Task: estimate the HSE06 hybrid DFT result for Sc2Ba2O5 in P4/mmm, tetragonal (P = 3 GPa).
Answer: calculated smallest direct gap 2.987 eV

Q: What does HSE06 hybrid DFT give for the (100) surface of LiAg3Cl4 in I-42m (11.6 Å film)?
A: The calculated smallest direct gap is 3.491 eV.

Q: What does HSE12 give for SbGaSe2Te in Cm, monoclinic?
A: The calculated smallest direct gap is 0.881 eV.

Q: What does optB88-vdW give for ordered In2Se2.5S0.5 in Cm, monoclinic (+1.2% strain applied along the [010] axis)?
A: The calculated smallest direct gap is 0.613 eV.

Task: estimate the PBE0-1/3 result for thortveitite-type In2Ge2O7 ((100) in-plane biaxial strain of -3.6%, no out-of-plane cell relaxation).
Answer: calculated smallest direct gap 5.997 eV
In experiments on unstrained In2Ge2O7 (C2/m), the band gap is 4.43 eV.

Q: What does PBE0 give for AgBaN in C2/c, monoclinic (ε = +2.4% along [010], all other strain components zero)?
A: The calculated smallest direct gap is 1.886 eV.

Q: What does DFT (PBEsol) give for CdS in P6_3mc, hexagonal (P = 3 GPa)?
A: The calculated smallest direct gap is 1.108 eV.
In the lab, CdS (sphalerite, F-43m) at ambient pressure shows a band gap of 2.42 eV (298 K).

Task: estimate the mBEEF result for SnAl4SiSe2 in I-4, tetragonal.
Answer: calculated smallest direct gap 1.622 eV